DFT results

orthorhombic perovskite ZnGeO3, Si_Zn, substituted fraction x = 1/8; DFT (PBEsol); substitutional energy 1.65 eV